Computed values

At the BEEF-vdW level, Li₂GeO₃ [Cmc2₁] shows an isotropic shear modulus of 44.0 GPa, an isotropic Young's modulus of 109 GPa, an isotropic Poisson's ratio of 0.240, an elastic constant C11 of 130 GPa, an elastic constant C12 of 41.4 GPa and an elastic constant C13 of 41.7 GPa.